DFT results

| formula | symmetry | system | functional | remark | result | measured |
|---|---|---|---|---|---|---|
| wurtzite AlN | P63mc | - | DFT-PBEsol | - | lowest optical phonon at the zone centre (negative if imaginary) 235.4 cm⁻¹; mean lattice thermal conductivity at 300 K 315.1 W/(m K); lattice thermal conductivity across the c axis at 300 K 326.6 W/(m K); lattice thermal conductivity along the c axis at 300 K 292.1 W/(m K); mean lattice thermal conductivity at 300 K with a single isotope of each element 315.5 W/(m K) | thermal conductivity = 2.5 W/(cm K) (wurtzite, single crystal, 300 K), thermal conductivity = 180 W/(m K) (wurtzite, ceramic), thermal conductivity = 170 W/(m K) (packaging material) |
| Ti3Sn2S5Se5 | P3m1 | - | r²SCAN+D3(BJ) | - | lowest optical phonon at the zone centre (negative if imaginary) 14.81 cm⁻¹ | - |
| Ni3Rh3Al2 | Pmmm | - | MACE-MPA-0 (machine-learned potential) | - | lowest optical phonon at the zone centre (negative if imaginary) 63.68 cm⁻¹ | - |
| r-BN | - | biaxially strained by +2% in the (0001) plane, cell otherwise fixed | rev-vdW-DF2 | - | lowest optical phonon at the zone centre (negative if imaginary) 747.5 cm⁻¹ | - |
| Na2AgP | Cmcm | - | DFT-r2SCAN | - | lowest optical phonon at the zone centre (negative if imaginary) 68.21 cm⁻¹; mean lattice thermal conductivity at 300 K 1.724 W/(m K); mean lattice thermal conductivity at 300 K with a single isotope of each element 1.726 W/(m K) | - |
| ScMoN3 | Ama2 | under biaxial strain of +3% in the (100) plane | MACE-MPA-0 (machine-learned potential) | - | lowest optical phonon at the zone centre (negative if imaginary) 55.63 cm⁻¹ | - |
| TeSe2 | C2 | ε = -3% along [010], all other strain components zero | PET-OMat-S+D3(BJ) (machine-learned potential) | doubtful: it relaxed to a cell whose proportions differ from the given one's by over 8% | lowest optical phonon at the zone centre (negative if imaginary) 64.63 cm⁻¹ | - |
| NaAgF2 | P63/mmc | - | DFT-r2SCAN | - | lowest optical phonon at the zone centre (negative if imaginary) 50.73 cm⁻¹; mean electronic relative permittivity 2.682; long-wavelength refractive index (mean over directions) 1.637; birefringence (extraordinary less ordinary index) -0.077 | - |